Calculated properties

| formula | symmetry | case | method | result |
|---|---|---|---|---|
| SrGe4O9 | P321 | Sr 3d core level, reference: strontium, in space group 225 | r2SCAN meta-GGA | VBM-referenced binding energy (BE) 131.84 eV; XPS chemical shift -2.36 eV; initial-state contribution to the core-level shift -4.58 eV; core-level shift due to final-state effects 2.22 eV |
| V₂Nb₂SrO₁₁ | Cm | strontium 3d5/2 core state | HSE06 hybrid DFT | VBM-referenced binding energy (BE) 129.62 eV |
| Lu₄Ba₃O₉ | R3 | barium 3d core state, reference: barium, in space group 229 | r2SCAN meta-GGA | VBM-referenced binding energy (BE) 778.62 eV; XPS chemical shift -1.88 eV; initial-state contribution to the core-level shift -3.64 eV; core-level shift due to final-state effects 1.76 eV |
| cubic ZrBaO₃ | Pm3̄m | zirconium 3d5/2 core state | HSE06 hybrid DFT | VBM-referenced binding energy (BE) 177.64 eV |
| Lu₂BaO₄ | Pnma | oxygen 1s core state, reference: IrO2, in space group 136 | r2SCAN meta-GGA | VBM-referenced binding energy (BE) 527.83 eV; XPS chemical shift -2.17 eV; initial-state contribution to the core-level shift -3.72 eV; core-level shift due to final-state effects 1.54 eV |
| Ni2GeO4 | Fd-3m | Ge 3d core level, reference: germanium, in space group 227 | r2SCAN meta-GGA | VBM-referenced binding energy (BE) 29.77 eV; XPS chemical shift 0.41 eV; initial-state contribution to the core-level shift -0.39 eV; core-level shift due to final-state effects 0.81 eV |
| Bi2O2Te | I4/mmm | Te 3d core level, reference: NiTe2, in space group 164 | r2SCAN meta-GGA | VBM-referenced binding energy (BE) 571.68 eV; XPS chemical shift -0.94 eV; initial-state contribution to the core-level shift -1.52 eV; core-level shift due to final-state effects 0.58 eV |
| FeSr₂O₃Br | P4/nmm | oxygen 1s core state | HSE06 hybrid DFT | VBM-referenced binding energy (BE) 526.71 eV |
| ZnTe | P6₄22 | tellurium 3d core state, reference: NiTe2, in space group 164 | r2SCAN meta-GGA | VBM-referenced binding energy (BE) 572.48 eV; XPS chemical shift -0.14 eV; initial-state contribution to the core-level shift -0.96 eV; core-level shift due to final-state effects 0.81 eV |
| rhombohedral LaOF | - | oxygen 1s core state, reference: IrO2, in space group 136 | r2SCAN meta-GGA | VBM-referenced binding energy (BE) 527.28 eV; XPS chemical shift -2.72 eV; initial-state contribution to the core-level shift -4.21 eV; core-level shift due to final-state effects 1.49 eV |
| monoclinic BiBaO₃ | C2/m | bismuth 4f7/2 core state | HSE06 hybrid DFT | VBM-referenced binding energy (BE) 155.81 eV |
| ordered inverse spinel SnMg₂O₄ | P4₁22 | tin 3d core state, reference: white tin, in space group 141 | r2SCAN meta-GGA | VBM-referenced binding energy (BE) 484.10 eV; XPS chemical shift -0.80 eV; initial-state contribution to the core-level shift -2.83 eV; core-level shift due to final-state effects 2.03 eV |
| chalcopyrite AlAgTe₂ | - | silver 3d core state, reference: silver, in space group 225 | r2SCAN meta-GGA | VBM-referenced binding energy (BE) 367.85 eV; XPS chemical shift -0.45 eV; initial-state contribution to the core-level shift -1.27 eV; core-level shift due to final-state effects 0.82 eV |
| Sn₃Ba₄O₁₀ | I4/mmm | tin 3d5/2 core state | HSE06 hybrid DFT | VBM-referenced binding energy (BE) 480.90 eV |